Calculated properties

Y3AuZn2 (P4/mmm) | PBEsol | lowest optical phonon frequency at Γ (imaginary shown as negative) 65.49 cm^-1 | ρ_ab (phonon-limited, 300 K) 53.83 micro-ohm cm | c-axis electron-phonon resistivity at 300 K 82.59 micro-ohm cm | dimensionless electron–phonon coupling λ_el-ph 0.558 | electron mean free path (EMFP) at 300 K 2.879 nm
Pt5GeSi3 (No. 38) | PBEsol | lowest optical phonon frequency at Γ (imaginary shown as negative) -52.89 cm^-1
Ni-Co-Al compound NiCo2Al3 (No. 123) | HSE12s | lowest optical phonon frequency at Γ (imaginary shown as negative) 154.1 cm^-1
CuPS3 (P42/mnm), at 6 GPa | PBEsol | lowest optical phonon frequency at Γ (imaginary shown as negative) 42.48 cm^-1
2H-silicon carbide (No. 186), +3.6% [11-20]/[1-100] shear strain | Tersoff (force field) | lowest optical phonon frequency at Γ (imaginary shown as negative) 340.4 cm^-1
MgCd3S3Se (P3m1), -2.4% biaxial strain in the (0001) plane | PBEsol | lowest optical phonon frequency at Γ (imaginary shown as negative) 29.08 cm^-1
La-Au-Zn compound LaAu2Zn2 (No. 139), ε = +1.5% along [001], all other strain components zero | HSE06 | lowest optical phonon frequency at Γ (imaginary shown as negative) 57.15 cm^-1
Y2Cu2GeSn (No. 156) | PBEsol | lowest optical phonon frequency at Γ (imaginary shown as negative) 101.6 cm^-1
Be6S5O (P31m), +0.8% biaxial strain in the (0001) plane | PBEsol | lowest optical phonon frequency at Γ (imaginary shown as negative) 171.0 cm^-1 | average high-frequency dielectric constant 5.323 | polarization-averaged long-wavelength refractive index 2.307 | signed birefringence (n_ε − n_ω) 0.023
La-Lu-Zr-Ga compound LaLuZrGa2 (No. 119), at 8 gigapascals | PBEsol | lowest optical phonon frequency at Γ (imaginary shown as negative) 86.90 cm^-1
barium magnesium telluride BaMgTe2 (No. 166) | PBEsol | lowest optical phonon frequency at Γ (imaginary shown as negative) 82.57 cm^-1 | average high-frequency dielectric constant 7.860 | polarization-averaged long-wavelength refractive index 2.804
yttrium zirconium nitride Y2ZrN3 (No. 164), at 4 gigapascals | r2SCAN | lowest optical phonon frequency at Γ (imaginary shown as negative) 136.5 cm^-1
scandium zinc silicide ScZn2Si (No. 123) | PET-OMat-S (machine-learned potential) | lowest optical phonon frequency at Γ (imaginary shown as negative) 112.9 cm^-1
Zn3Se2Te (No. 156) | Stillinger-Weber (force field) | lowest optical phonon frequency at Γ (imaginary shown as negative) 33.59 cm^-1
S (I4/mmm), at 3 GPa | optPBE-vdW | lowest optical phonon frequency at Γ (imaginary shown as negative) 191.3 cm^-1
Lu2AsTe (R3m) | PBEsol | lowest optical phonon frequency at Γ (imaginary shown as negative) 101.1 cm^-1 | ρ_ab (phonon-limited, 300 K) 24.47 micro-ohm cm | c-axis electron-phonon resistivity at 300 K 133.9 micro-ohm cm | dimensionless electron–phonon coupling λ_el-ph 0.267 | electron mean free path (EMFP) at 300 K 6.679 nm
AgCu2PS4 (Pmn21), -0.8% biaxial strain in the (001) plane | PBEsol | lowest optical phonon frequency at Γ (imaginary shown as negative) 41.03 cm^-1
magnesium cadmium nitride Mg2CdN2 (No. 12), same cell size and shape as Mg2ZnN2 | PBEsol | lowest optical phonon frequency at Γ (imaginary shown as negative) 58.92 cm^-1
ThOHF (No. 166) | rVV10 | lowest optical phonon frequency at Γ (imaginary shown as negative) 66.64 cm^-1
Ti5VC3N3 (No. 156) | PBEsol | lowest optical phonon frequency at Γ (imaginary shown as negative) 130.2 cm^-1
Bi3SbSe2Te4 (R3m), +1.5% uniaxial strain along [1-100] | rVV10 | lowest optical phonon frequency at Γ (imaginary shown as negative) 18.20 cm^-1
Cu-Rh compound CuRh3 (No. 139) | HSE06 | lowest optical phonon frequency at Γ (imaginary shown as negative) 176.6 cm^-1
trirutile MgBi2O6 | PET-OMat-S+D3(BJ) (machine-learned potential) | lowest optical phonon frequency at Γ (imaginary shown as negative) -123.2 cm^-1
Rh2CoAl4 (R-3m) | HSE06 | lowest optical phonon frequency at Γ (imaginary shown as negative) 110.1 cm^-1